DFT results

LaMg3Sb3 in R-3, #148 was studied in r2SCAN+rVV10, where its lanthanum electric field gradient (Vzz) equals 0.21 ×10²¹ V/m², its electric field gradient asymmetry η at the lanthanum nucleus equals 0.00, its size of the La NMR quadrupolar coupling CQ equals 1.06 MHz, its highest La NQR frequency equals 0.227 MHz, its magnesium electric field gradient (Vzz) equals 0.29 ×10²¹ V/m² and its electric field gradient asymmetry η at the magnesium nucleus equals 0.51.

Within r2SCAN+rVV10, I-42d AgAlTe2(110) deposited on R-3m Ca2PI(10-14), lattice match 3 is found to have an interfacial work of separation of 0.638 J m-2, a minimum interfacial distance of 2.33 Å and an interface dipole of 1.55 eV.

Within r²SCAN, TlRu(HF2)F4 in P1 is found to have a net magnetization of 0.00 Bohr magnetons per atom.

Within r2SCAN+U, Tl2CdMoF6 in Fm-3m is found to have a Mo local moment of 1.79 μB and a F local moment of 0.03 μB.

Holes in KAuF6 in R-3m was studied in r2SCAN with spin–orbit coupling (remark: The holes are so heavy that they may hop rather than move in bands, which the calculation assumes), where its Seebeck coefficient at 900 K and a carrier concentration of 1e+18 cm⁻³ equals 845 μV K⁻¹, its Seebeck coefficient at 900 K and a carrier concentration of 1e+19 cm⁻³ equals 646 μV K⁻¹, its Seebeck coefficient at 900 K and a carrier concentration of 1e+20 cm⁻³ equals 448 μV K⁻¹ and its Seebeck coefficient at 900 K and a carrier concentration of 1e+21 cm⁻³ equals 245 μV K⁻¹.

Within Boltzmann equation in r2SCAN+rVV10, PtSnS4 in P2/c, #13 is found to have an off-diagonal fraction κOD/κL at 300 K (BTE, r2SCAN) of 1.00 %, a ratio of κL in the most conductive direction to that in the least conductive at 300 K (Boltzmann transport, r²SCAN) of 20.58, a lowest directional κL at 300 K (r2SCAN, phonon BTE) of 1.63 W m-1 K-1, an average phonon broadening relative to mode frequency at 300 K from the BTE with the r2SCAN functional of 0.80 % and an average lattice thermal conductivity at 300 K (r2SCAN+rVV10) of 21.9 W m-1 K-1.

Na2SrOsCl8 in P2/m, #10 was studied in HSE, where its calculated bandgap energy equals 1.89 eV.

Within r²SCAN, Y4RuCu2In in R-3m, #166 is found to have a number of electrons in occupied 5s states per In atom of 1.2, a mean energy of the filled indium 5s states measured from the Fermi level of -5.83 eV, a number of electrons in occupied 5p states per In atom of 2.6 and a mean energy of the filled indium 5p states measured from the Fermi level of -1.89 eV.